{"formula": "BeMnS2", "sg": "#122", "xc": "PBEsol", "direction-averaged hole mass mh (harmonic mean) [mₑ]": 1.357, "maximum atom-resolved spin moment [μ_B]": 3.920, "median photon energy of the optical transitions [eV]": 4.967}